## Na₃Sr₂CaAsSb₂ in Amm2, orthorhombic
DD-r2SCANH results
theoretical bandgap: 2.19 eV

## holmium nickel silicide HoNi₁₀Si₂ in P4/nmm, tetragonal
r²SCAN results
silicon electric field gradient (V_zz): -3.10 ×10²¹ V/m²
EFG asymmetry parameter η at the Si site: 0.53

## silver gallium chromium fluoride Ag₂GaCrF₈ in Cmmm, orthorhombic
r2SCAN+U results
spin splitting between the valence band edges: 0.19 eV
E_CBM(opposite spin) − E_CBM: 0.04 eV

## titanium platinum silicide TiPtSi in F4̄3m, cubic
r²SCAN results
electron density-of-states effective mass: 1.3 m₀
effective density of states for electrons at T = 300 K: 3.7e+19 cm^-3
spacing of the two lowest CBs: 0.31 eV
effective mass of a hole (m*_h): 1.2 m₀
hole DOS mass m_dh: 5.7 m₀
effective valence band density of states (300 K): 3.4e+20 cm^-3

## BTe in Fmm2, orthorhombic, [010], [100] shear strain component = +1.12%
HSE06 results
theoretical bandgap: 1.99 eV

## ordered MoS₁.₂Se₀.₈ in Cm, monoclinic
rVV10 results
mean atomic volume: 19.7 Å³ per atom

## tantalum zinc nitride Ta₃Zn₂N in P4₁32, cubic, (001) facet, 6.9 Å thin film
r2SCAN+rVV10 results
theoretical bandgap: 0.00 eV

## cesium thallium chromium chloride Cs₂TlCrCl₆ in Fm3̄m, cubic
r2SCAN+U+rVV10 results
total magnetic moment per atom: 0.00 μ_B/atom

## CuSO₄ in C2/c, monoclinic, for T = 300 K
r²SCAN results
lattice thermal conductivity: 5.1 W/(m K)
isotopically pure lattice thermal conductivity: 5.1 W/(m K)
phonon thermal conductivity κ_ph in grains of size 100 nm: 3.6 W/(m K)
thermal diffusivity α (lattice only): 2.4 mm²/s
isochoric volumetric heat capacity: 2.10 MJ/(m³ K)
heat-capacity-weighted anharmonic linewidth (% of frequency): 2.6

## yttrium rhodium zinc germanide Y₂Rh₅ZnGe₂ in P4/mbm, tetragonal
r²SCAN results
mean atomic volume: 16.5 Å³ per atom

## MgGeO₃ in P2₁/m, monoclinic, for T = 600 K
r2SCAN+rVV10 results
phonon thermal conductivity along the a axis: 7.2 W/(m K)
κ_ph ∥ b: 18 W/(m K)
lattice thermal conductivity κ_l in the c direction: 2.8 W/(m K)

## beta-NaGaO₂, oxygen self-interstitial (Oᵢ)
r2SCAN with HSE06 band edges results
E(+/0) - E_VBM: 1.01 eV
E_CBM - E(+/0): 3.64 eV
E(0/−) - E_VBM: 3.32 eV
E_CBM - E(0/−): 1.34 eV
E(−/2−) - E_VBM: 3.58 eV
E_CBM - E(−/2−): 1.08 eV

## lanthanum bismuth tin oxide La₃BiSn₄O₁₄ in R3̄m, rhombohedral
r2SCAN shifted to the HSE06 gap results
E_onset (direct absorption, α = 1/μm): 5.23 eV
theoretical absorption onset relative to the band gap: 0.68 eV
E_onset (direct absorption, α = 10/μm): 5.36 eV
coefficient of direct absorption for 589 nm light: 0.00 per μm
maximum theoretical PV efficiency for a 0.5-micrometer-thick absorber (direct absorption only): 0.0 %

## AgGaP₂S₆ in Pbca, orthorhombic
r2SCAN+rVV10 results
m_h* (∥ a): 2.9 m₀
hole effective mass along [010]: 13 m₀
effective hole mass along the crystallographic c axis: 22 m₀

## inverse Heusler Fe₂CoGa
optB88-vdW results
unit-cell edge length a: 5.713 Å

## sodium europium bismuth sulfide Na₃EuBi₂S₆ in C2/m, monoclinic
MACE-MPA-0 (machine-learned potential) results
ΔE_f: -1.03 eV/atom